Computed values

Within GGA-PBEsol, CuCo [P-6m2] is found to have a conventional cell volume of 21.80 Å³ and a number of atoms in the cell of 2.

Within GGA-PBE, ZnPdMg4 [C2/m] is found to have a cell volume (Z = 2) of 224.3 Å³.

Within GGA-PBE, WNiO4 [P4_2/m] is found to have a unit cell volume of 278.0 Å³, a number of formula units Z of 2 and a volume per atom of 23.17 Å³.

WLi2O4 [I-4] was studied in r²SCAN, where its cell volume equals 187.2 Å³, its number of atoms in the cell equals 14 and its volume per atom equals 13.37 Å³.